Computed values

We ran r²SCAN+DMFT at 600 K with a fixed double counting on rhombohedral Co₄Cr₂Ga₇ in R3̄m (double counting: fixed, bands: r2scan, kelvin: 600) and found that its resistivity change with the assumed scattering rate scaled by 0.1 is 9 %, its paramagnetic-state power factor at 600 K from dynamical mean-field theory is 2.4 μW/(cm K²) and its electronic contribution to the thermal conductivity of the paramagnetic phase at 600 K (DMFT) is 9.1 W/m-K.